With PBEsol, we obtain for wurtzite ZnTe (space group P63mc, No. 186) (at p = 1.5 GPa) a relative volume variation of -2.762 %.
With PBEsol, we obtain for GaB2N2As (space group P3m1, No. 156) (at p = 5 GPa) a relative volume variation of -2.519 %.
With PBEsol, we obtain for AgLaNb2O7 (space group I-4m2) (at 10 GPa) a relative volume variation of -7.842 %.
With PBEsol, we obtain for epsilon-TiH2 (space group I4/mmm, No. 139) (at p = 7.5 GPa) a relative volume variation of -4.506 %.
Calculations on Be (space group P63/mmc, No. 194) (at p = 4.5 GPa) with PBEsol yield a relative volume variation of -3.370 %.
Calculations on β-PbO2 (at p = 3 GPa) with r2SCAN yield a relative volume variation of -2.086 %.
Calculations on HgPbSe2 (space group P-6m2, No. 187) (at p = 2 GPa) with PBE+D3(BJ) yield a relative volume variation of -5.868 %.
With PBEsol, we obtain for B11 AgZr (at p = 12 GPa) a relative volume variation of -7.885 %.
With PBEsol, we obtain for CuCaO2 (space group P4/mmm, No. 123) (at p = 20 GPa) a relative volume variation of -11.73 %.
Calculations on B2PSb (space group P-4m2, No. 115) (at p = 6 GPa) with PBEsol yield a relative volume variation of -4.090 %.
With PBE, we obtain for VCu3O4 (space group I-42m, No. 121) (at p = 6 GPa) a relative volume variation of -4.448 %.
Calculations on ordered Sc0.5Ga0.5N (space group P3m1, No. 156) (at p = 15 GPa) with PBEsol yield a relative volume variation of -8.443 %.
With PBEsol, we obtain for tetragonal Pt2Si (at p = 2 GPa) a relative volume variation of -0.849 %.
With r2SCAN, we obtain for NaN3 (space group R-3m, No. 166) (at p = 5 GPa) a relative volume variation of -12.54 %.
With r2SCAN, we obtain for rhombohedral AlLaO3 (space group R-3c, No. 167) (at p = 9 GPa) a relative volume variation of -4.006 %.
With PBEsol, we obtain for hcp Sc (at p = 6 GPa) a relative volume variation of -8.635 %.
Calculations on rutile SnO2 (space group P42/mnm, No. 136) (at p = 1.5 GPa) with PBEsol yield a relative volume variation of -0.780 %.
Calculations on hexagonal LiO (space group P63/mmc, No. 194) (at p = 6 GPa) with PBEsol yield a relative volume variation of -6.512 %.
Calculations on alpha-GeTe (space group R3m, No. 160) (at p = 3 GPa) with r2SCAN yield a relative volume variation of -7.330 %.
Calculations on hexagonal HfB2 (at p = 2.5 GPa) with PBEsol yield a relative volume variation of -0.935 %.
Calculations on WAsBr (space group P-6m2, No. 187) (at p = 1.5 GPa) with PBE+D3(BJ) yield a relative volume variation of -2.340 %.
Calculations on hcp La (space group P63/mmc, No. 194) (at p = 4 GPa) with r2SCAN yield a relative volume variation of -13.88 %.